1. Zn₂Ni₂O₅ in Pc: r2SCAN+U unit-cell volume (36 atoms) 372.2 Å³, volume per atom 10.34 Å³
2. Ba₂SbVO₆ in Fm3̄m: PET-OMat-S (machine-learned potential) unit-cell volume (40 atoms) 555.2 Å³
3. C₄H₃As₃ in Pc: HSE06+D3 volume of the unit cell (20 atoms) 362.3 Å³
4. TiTeSe in P2₁/m: r2SCAN+rVV10 unit cell volume (Z = 2) 151.0 Å³, volume per atom 25.16 Å³
5. Ba2AgAl3Ge4 in P-4m2: r²SCAN unit-cell volume (10 atoms) 228.2 Å³
6. Na3CoF6 in P-1: r2SCAN+U cell volume 126.6 Å³, number of formula units Z 1
7. ScHfZrCo₃Si₃ in Pna2₁: r²SCAN unit-cell volume (36 atoms) 526.3 Å³
8. WMoIrPt in Pmmm: r²SCAN unit cell volume (4 atoms) 59.92 Å³, volume per atom 14.98 Å³